Calculated properties

* LiCuIn₂Se₄ [I4̄]: an optimally tuned hybrid (PBE-based, with a spin-orbit correction) calculated excess of the least direct gap over the band gap, by the optimally tuned hybrid 0.00 eV
* CaIn2Se4 [Cccm]: an optimally tuned hybrid (PBE-based, with a spin-orbit correction) calculated excess of the least direct gap over the band gap, by the optimally tuned hybrid 0.13 eV
* MgO: an optimally tuned hybrid (PBE-based) calculated excess of the least direct gap over the band gap, by the optimally tuned hybrid 0.00 eV, tuned share of exact exchange at short range 34.5 %, spread of the Wannier function that it's tuned on 0.88 Å²
* CdIn₃AsSe₄ [P1]: an optimally tuned hybrid (PBE-based, with a spin-orbit correction) calculated excess of the least direct gap over the band gap, by the optimally tuned hybrid 0.00 eV
* TaNbO₄ [I4₁/a]: an optimally tuned hybrid (PBE-based, with a spin-orbit correction) calculated excess of the least direct gap over the band gap, by the optimally tuned hybrid 0.20 eV